Simulation summary

InMgPt2 (space group I4/mmm, No. 139) was studied in optB88-vdW (remark: without LO-TO splitting), where its highest optical phonon frequency at Γ equals 279 cm^-1.

La4Ge2Te (space group I-42d) was studied in r²SCAN, where its mean La Bader volume equals 25.5 Å^3, its mean Ge Bader volume equals 35.9 Å^3 and its mean Te Bader volume equals 39.8 Å^3.

Within r²SCAN, B6GaO18Sr6Y (space group R-3, No. 148) (temp. 600 K) is found to have a median free path of the heat carriers of 9.8 nm, a median phonon group velocity (heat-carrying modes) of 2.9 km s⁻¹ and a median τph (heat carriers) of 2.5 ps.

Within GGA-PBEsol, Cu2W3 (space group I4/mmm, No. 139) is found to have an elastic stiffness constant C33 of 366.5 GPa, an elastic stiffness constant C44 of 88.45 GPa, a ν_VRH of 0.344, a longitudinal wave speed cL in a polycrystal of 4.801 km s⁻¹, a polycrystalline transverse sound velocity of 2.340 km s⁻¹ and an elastic-constant Debye temperature TD of 323.9 K.